1. RhMg$_{2}$ (P$\bar{3}$m1): PBEsol bulk elastic modulus 88 GPa
2. Ga$_{2}$ZnS$_{4}$ (Fd$\bar{3}$m): r2SCAN bulk elastic modulus 90 GPa
3. Hf2TiN2 (C2/m): r2SCAN bulk elastic modulus 218 GPa
4. RuMg$_{6}$O$_{8}$ (Fm$\bar{3}$m): r2SCAN bulk elastic modulus 145 GPa
5. HfSeS$_{4}$ (P2/m): r2SCAN+D3(BJ) bulk elastic modulus 38 GPa
6. NbO$_{2}$ (P2$_{1}$/c): r2SCAN bulk elastic modulus 229 GPa; vs experimental value: NbO2 (tetragonal, I41/a): bulk modulus 234.55 GPa (298 K, isothermal, Hill average from single-crystal constants, ultrasonic pulse)
7. CuMn$_{4}$Zr$_{5}$ (P4/mmm): r2SCAN bulk elastic modulus 88 GPa
8. FeCr$_{3}$P$_{4}$ (Pm): r2SCAN bulk elastic modulus 113 GPa